PBEsol predicts that ordered SmMg1.5Zn0.5 (R-3m, #166) has a f-electron excitation energy to the unoccupied bands in the Hubbard-I approximation of 5.3 eV.
PBEsol predicts that Eu2SnCl6 (P-62m, #189) has a f-electron excitation energy to the unoccupied bands in the Hubbard-I approximation of 3.1 eV.
PBEsol gives YbAsO4 (I41/a) a f-electron excitation energy to the unoccupied bands in the Hubbard-I approximation of 7.8 eV.
PBEsol predicts that LiEuCl3 (R3c, #161) has a f-electron excitation energy to the unoccupied bands in the Hubbard-I approximation of 3.2 eV.
PBEsol predicts that YbAuHg (P-62m, #189) has a f-electron excitation energy to the unoccupied bands in the Hubbard-I approximation of 0.3 eV.